DFT results

Compound & Symmetry & Case & Functional & Remark & Result & measured \\
\hline
Ru7IrO16 & Immm & - & DFT (r2SCAN) & - & density ρ 7.62 g/cm3; ΔE vs. competing phases 0 meV per atom; cohesive energy per atom 5.19 eV/atom; electronic DOS g(EF) 0.35 per eV per atom & - \\
NaMg2GaTe4 & C2/m & - & r2SCAN+rVV10 & - & density ρ 4.05 g/cm3; ΔE vs. competing phases 72 meV per atom; cohesive energy per atom 3.02 eV/atom & - \\
copper aluminium disulphide & P-4m2 & - & DFT (r2SCAN) & - & density ρ 3.50 g/cm3; cohesive energy per atom 4.31 eV/atom & CuAlS2 (I-42d): density 3.45 g/cm³ \\
spinel zinc gallium oxide & Fd-3m & - & DFT (r2SCAN) & - & density ρ 6.18 g/cm3; ΔE vs. competing phases -54 meV per atom; cohesive energy per atom 4.66 eV/atom & density 6.08 g/cm³ (spinel, X-ray density) \\
layered LiRhO2 & R-3m & - & DFT (r2SCAN) & - & density ρ 6.27 g/cm3; ΔE vs. competing phases -15 meV per atom; cohesive energy per atom 4.60 eV/atom & - \\
Pb2Mn3O8 & C2/m & - & r2SCAN+U+rVV10 & - & density ρ 6.96 g/cm3; ΔE vs. competing phases -3 meV per atom & - \\
a-(ZnO)0.708(Ga2O3)0.124(SiO2)0.169 & - & - & r2SCAN+rVV10 & a learned potential made the glass & density ρ 4.84 g/cm3 & - \\
Ag4RuO5 & P-1 & - & DFT (r2SCAN) & - & density ρ 7.56 g/cm3; ΔE vs. competing phases 31 meV per atom; cohesive energy per atom 3.64 eV/atom; electronic DOS g(EF) 0.24 per eV per atom & - \\
tellurium disulfide & P3_1 & spin-paired calculation & r2SCAN+rVV10 & - & density ρ 3.79 g/cm3; cohesive energy per atom 2.81 eV/atom & - \\
BaLaZnIn3 & P3m1 & - & DFT (r2SCAN) & - & density ρ 6.326 g/cm3; mean distance to the closest neighbouring atom 3.059 angstrom; a-axis length 4.926 angstrom; cell length c 8.571 angstrom; Zn–neighbour distance averaged over the 7 closest atoms 3.047 angstrom; In–neighbour distance averaged over the 7 closest atoms 3.209 angstrom & - \\
Rb3AlO3 & C2/m & - & DFT (r2SCAN) & - & density ρ 4.04 g/cm3; ΔE vs. competing phases -62 meV per atom; cohesive energy per atom 4.16 eV/atom & - \\
Sr11Sb10 & I4/mmm & - & r2SCAN+rVV10 & - & density ρ 5.08 g/cm3 & - \\
a-Si0.78Mg0.22O0.817N0.642 & - & - & r2SCAN+rVV10 & a learned potential made the glass & density ρ 2.811 g/cm3; Young's modulus 149.059 GPa; mean cationic coordination number ⟨CN⟩ 4.132; average bond distance 1.782 angstrom; formation energy per atom (E_form) -2.083 eV/atom & - \\
a-Zr61Ti39 (at.%) & - & - & DFT (r2SCAN) & a learned potential made the glass & density ρ 5.886 g/cm3; average number of nearest neighbors per atom 12.14; average bond distance 3.092 angstrom; formation energy per atom (E_form) 0.136 eV/atom & - \\
Rb5NaAl3O3(BO3)3 & P-6 & - & DFT (r2SCAN) & - & density ρ 3.01 g/cm3; ΔE vs. competing phases 98 meV per atom; cohesive energy per atom 5.35 eV/atom & - \\
VWMn2Fe2AlSi & P-4m2 & - & DFT (r2SCAN) & - & density ρ 9.15 g/cm3; ΔE vs. competing phases 84 meV per atom; cohesive energy per atom 4.80 eV/atom & - \\
a-(In2O3)0.478(Ga2O3)0.168(Al2O3)0.124(SnO2)0.23 & - & - & r2SCAN+rVV10 & a learned potential made the glass & density ρ 6.142 g/cm3; Young's modulus 118.463 GPa; mean cationic coordination number ⟨CN⟩ 5.333; average bond distance 2.060 angstrom; formation energy per atom (E_form) -2.014 eV/atom & - \\
a-(Al2O3)0.585(SiO2)0.305(Sc2O3)0.11 & - & - & a learned potential & - & density ρ 2.905 g/cm3; atom density 82.446 atoms/nm³; mean cationic coordination number 4.542 & - \\
half-Heusler TiPtGe & - & (110) in-plane biaxial strain of -1.5% & DFT (r2SCAN) & - & density ρ 10.14 g/cm3; mean distance to the closest neighbouring atom 2.547 angstrom; minimum first-shell distance around Pt 2.546 angstrom; largest Pt–ligand distance in the first coordination shell 2.575 angstrom; strain along the (110) plane normal 1.272 % & - \\
Ca3HfO5 & Pmma & no spin & DFT (r2SCAN) & - & density ρ 4.72 g/cm3; cohesive energy per atom 6.37 eV/atom & - \\
a-(In2O3)0.835(SiO2)0.165 & - & - & r2SCAN+rVV10 & a learned potential made the glass & density ρ 6.520 g/cm3; Young's modulus 104.466 GPa; mean cationic coordination number ⟨CN⟩ 5.485; average bond distance 2.123 angstrom; formation energy per atom (E_form) -1.900 eV/atom & - \\
Co6RhPt & P-6m2 & - & DFT (r2SCAN) & - & density ρ 11.45 g/cm3; ΔE vs. competing phases 17 meV per atom; cohesive energy per atom 4.98 eV/atom; electronic DOS g(EF) 0.81 per eV per atom & - \\
ordered In0.5Ga0.5S & P2_1/m & - & DFT (r2SCAN) & - & density ρ 4.14 g/cm3; ΔE vs. competing phases 21 meV per atom; cohesive energy per atom 3.51 eV/atom & - \\
a-(SiO2)0.603(MgO)0.339(Sc2O3)0.058 & - & - & a learned potential & - & density ρ 2.625 g/cm3; atom density 75.809 atoms/nm³; mean cationic coordination number 4.419 & - \\